Calculated properties

## PdSb₂ (Pnnm, orthorhombic)
DFT (r2SCAN) results
plasma frequency: 4.24 eV
rms Fermi velocity: 6.17 ×10⁵ m/s
resistivity times mean free path: 18.2 ×10⁻¹⁶ Ω m²
lowest plasma frequency: 3.96 eV
highest plasma frequency: 4.66 eV
resistivity times mean free path along best axis: 15.7 ×10⁻¹⁶ Ω m²

## Tl₃NiCl₆ (P2₁/c, monoclinic)
r²SCAN+U+rVV10 results
plasma frequency: 0.90 eV
rms Fermi velocity: 2.45 ×10⁵ m/s
resistivity times mean free path: 161 ×10⁻¹⁶ Ω m²
lowest plasma frequency: 0.86 eV
highest plasma frequency: 0.92 eV
resistivity times mean free path along best axis: 155 ×10⁻¹⁶ Ω m²

## SrAgGaGe₂ (I4̄m2, tetragonal)
DFT (r2SCAN) results
plasma frequency: 3.15 eV
rms Fermi velocity: 6.69 ×10⁵ m/s
resistivity times mean free path: 35.8 ×10⁻¹⁶ Ω m²
lowest plasma frequency: 3.15 eV
highest plasma frequency: 3.16 eV
resistivity times mean free path along best axis: 34.9 ×10⁻¹⁶ Ω m²

## Hf5TaRu6 (Immm)
DFT (r2SCAN) results
plasma frequency: 4.14 eV
rms Fermi velocity: 5.58 ×10⁵ m/s
resistivity times mean free path: 18.1 ×10⁻¹⁶ Ω m²
lowest plasma frequency: 4.00 eV
highest plasma frequency: 4.40 eV
resistivity times mean free path along best axis: 16.7 ×10⁻¹⁶ Ω m²